Simulation summary

BaS (P63/mmc) by PET-OMAD-S (machine-learned potential) → lowest zone-center optical phonon frequency (negative if imaginary) 78.07 cm-1, mean coefficient of linear thermal expansion at T = 300 K 18.21 ppm/K, basal-plane linear expansion coefficient α⊥ at 300 K 19.13 ppm/K, linear thermal expansion coefficient parallel to the c axis at 300 K 16.37 ppm/K, heat-capacity-weighted average of the mode Grüneisen parameters at 300 K 1.773, heat capacity Cp at 300 K 49.48 J/(mol K) [observed: BaS (Fm-3m): heat capacity = 49.4 J/(mol K) (298.15 K); BaS (cubic, Fm-3m): linear thermal expansion coefficient = 12 10⁻⁶/K (298 to 1273 K)]
scheelite-type ScVO4 (I41/a) by a learned potential, harmonic, on a structure that the potential relaxed and DFT didn't → first phononic band gap edge ratio from a machine-learned interatomic potential (upper/lower, 1 when there is no gap) 1.28, zero-point vibrational energy (ZPVE) from a machine-learning interatomic potential 75.9 meV per atom, S_vib (298 K, MLIP) 99.0 J/(mol K)